Calculated properties

DFT (r2SCAN) predicts that SrPd2AsP (I4/mmm, #139) has an absorptive part of the interband relative permittivity at 3 eV of 9.0 and an absorptive part of the interband relative permittivity at 5 eV of 5.5.
DFT (r2SCAN) gives CoNi (R-3m) an absorptive part of the interband relative permittivity at 3 eV of 15 and an absorptive part of the interband relative permittivity at 5 eV of 4.1.
DFT (r2SCAN) gives TaPt3 (Pmmn, #59) an absorptive part of the interband relative permittivity at 3 eV of 26 and an absorptive part of the interband relative permittivity at 5 eV of 12.
DFT (r2SCAN) gives NiRhSn4 (P4/mmm, #123) an absorptive part of the interband relative permittivity at 0.5 eV of 53, an absorptive part of the interband relative permittivity at 0.75 eV of 27, an absorptive part of the interband relative permittivity at 1 eV of 21, an absorptive part of the interband relative permittivity at 1.25 eV of 21, an absorptive part of the interband relative permittivity at 1.5 eV of 21 and an absorptive part of the interband relative permittivity at 2 eV of 24.
DFT (r2SCAN) predicts that ordered LaIn1.5Al0.5 (Fmmm, #69) has an absorptive part of the interband relative permittivity at 3 eV of 14 and an absorptive part of the interband relative permittivity at 5 eV of 8.7.
r2SCAN+rVV10 gives CaIn2Bi3 (C2/c, #15) an absorptive part of the interband relative permittivity at 3 eV of 10 and an absorptive part of the interband relative permittivity at 5 eV of 4.5.
DFT (r2SCAN) predicts that Zr2CrAl3 (P6_3/mmc, #194) has an absorptive part of the interband relative permittivity at 3 eV of 17 and an absorptive part of the interband relative permittivity at 5 eV of 8.3.
DFT (r2SCAN) predicts that La2Zn2Al3 (C2/m, #12) has an absorptive part of the interband relative permittivity at 3 eV of 14 and an absorptive part of the interband relative permittivity at 5 eV of 8.3.